First-principles data

1. AlMn (Pm-3m): v2-sregTM (remark: another spin order may be lower) net magnetic moment 2.72 μB per formula unit